C4H8Cl2N8Zn (P21/c) was studied in r²SCAN+rVV10, where its volume of the unit cell equals 1044 Å³, its number of formula units Z equals 4 and its volume per atom equals 11.34 Å³.
Cu2 Ga1 In1 Se2 Te2 (P1, no. 1) was studied in HISS, where its volume of the unit cell equals 206.6 Å³, its number of formula units Z equals 1 and its volume per atom equals 25.83 Å³.
Within vdW-DF2, Cr1 Ir1 Te1 (Cmcm, no. 63) is found to have a volume of the unit cell (12 atoms) of 274.8 Å³.
C6 Cr2 Ta3 V1 (P3, no. 143) was studied in LDA, where its volume of the unit cell (Z = 1) equals 123.8 Å³.
Within r²SCAN, Ag1 Cs2 F6 Mg1 (P4/mmm, no. 123) is found to have a volume of the unit cell (10 atoms) of 161.5 Å³.
Br2 N1 Sb1 Zn4 (I4̄m2, no. 119) was studied in PBE+D3, where its volume of the unit cell equals 317.6 Å³, its number of atoms in the cell equals 16 and its volume per atom equals 19.85 Å³.
Within r²SCAN+rVV10, Ag1 Te2 Tm1 (P3̄m1, no. 164) is found to have a volume of the unit cell of 111.4 Å³ and a number of atoms in the cell of 4.
Within SevenNet-0 (machine-learned potential), C2 In1 La6 Zn1 (P4/mmm, no. 123) is found to have a volume of the unit cell (10 atoms) of 283.8 Å³ and a volume per atom of 28.38 Å³.
Within PET-OMat-S (machine-learned potential), C3 Ta1 Ti1 V1 (Imm2, no. 44) is found to have a volume of the unit cell (12 atoms) of 122.4 Å³.
Within HSE06, Li3 Mg1 (Fm3̄m, no. 225) is found to have a volume of the unit cell (Z = 4) of 326.6 Å³.
Ca3Sc2(SeO3)6 (R-3c) was studied in r²SCAN, where its volume of the unit cell (hexagonal axes) equals 2580 Å³ and its number of formula units Z equals 6.
Bi2 S1 Se2 (Pnma, no. 62) was studied in HSE06+D3, where its volume of the unit cell equals 508.0 Å³ and its number of formula units Z equals 4.
Within PBEsol, Pd5 Zr3 (P4/mmm, no. 123) is found to have a volume of the unit cell of 137.0 Å³, a number of formula units Z of 1 and a volume per atom of 17.13 Å³.
Ge2 Se1 Te1 (Pmc2₁, no. 26) was studied in rVV10, where its volume of the unit cell equals 220.6 Å³, its number of formula units Z equals 2 and its volume per atom equals 27.58 Å³.
Within PBEsol, Co1 F4 Li1 (Cmmm, no. 65) is found to have a volume of the unit cell (12 atoms) of 123.0 Å³ and a volume per atom of 10.25 Å³.
Within r²SCAN+rVV10, HgCdS2 (I-42d) is found to have a volume of the unit cell of 404.2 Å³ and a number of formula units Z of 4.
Within SevenNet-0 (machine-learned potential), Mn2 O8 W1 Zr1 (Cmmm, no. 65) (remark: not the ground state) is found to have a volume of the unit cell of 290.5 Å³, a number of atoms in the cell of 24 and a volume per atom of 12.10 Å³.
Within PET-OMat-S (machine-learned potential), Au1 Ru4 Sc5 (P4/mmm, no. 123) is found to have a volume of the unit cell (10 atoms) of 171.4 Å³ and a volume per atom of 17.14 Å³.
Al1 Ga4 N8 Sc1 Y2 (P3m1, no. 156) was studied in PET-MAD-S 1.6 (machine-learned potential), where its volume of the unit cell equals 211.8 Å³, its number of formula units Z equals 1 and its volume per atom equals 13.24 Å³.
Within PBEsol, C1 Ti1 Tl1 Zr1 (P3̄m1, no. 164) is found to have a volume of the unit cell (Z = 2) of 132.2 Å³.
Within SevenNet-0 (machine-learned potential), O4 Sr1 Te1 (C2/c, no. 15) is found to have a volume of the unit cell of 359.0 Å³ and a number of formula units Z of 4.
Within r²SCAN, Ga3 Mo1 Pt12 (P4/mmm, no. 123) is found to have a volume of the unit cell of 240.8 Å³ and a number of atoms in the cell of 16.
Within SevenNet-l3i5 (machine-learned potential), ordered Sr₂.₅Ca₀.₅MgAg₂ (I4/mmm, no. 139) is found to have a volume of the unit cell (24 atoms) of 775.5 Å³.
B2 Be1 C2 (Pmmn, no. 59) was studied in HSE06, where its volume of the unit cell (Z = 4) equals 154.4 Å³ and its volume per atom equals 7.720 Å³.